Computed values

r2SCAN meta-GGA run on Be2Si5N8 [Pmn2_1, No. 31] finished: bulk modulus K = 217 GPa
CHGNet 0.3.0 (machine-learned potential) run on MnS [P6_3/mmc, No. 194] (remark: not the ground state; doubtful: it relaxed to a cell whose proportions differ from the given one's by over 8%) finished: bulk modulus K = 151 GPa [experiment: MnS (alabandite, Fm-3m): bulk modulus = 72 GPa (powder, isothermal, static compression)]
r2SCAN meta-GGA run on ordered CdSe0.25S0.75 [Pmn2_1, No. 31] finished: bulk modulus K = 58 GPa
r2SCAN meta-GGA run on V2Mg2CuO8 [P2_1/c, No. 14] finished: bulk modulus K = 117 GPa
r2SCAN+rVV10 run on Ta2Te2Se [C2/m] finished: bulk modulus K = 47 GPa
r2SCAN+rVV10 run on Al [Fm-3m, No. 225] finished: bulk modulus K = 94 GPa [experiment: bulk modulus = 76 GPa (polycrystal, average value)]
DFT (PBEsol) run on VBaO3 [P2_1/m, No. 11], at the lattice parameters of SrVO3 finished: bulk modulus K = 109 GPa
PET-OMAD-S (machine-learned potential) run on AlGa6PSb6 [Imm2, No. 44] finished: bulk modulus K = 52 GPa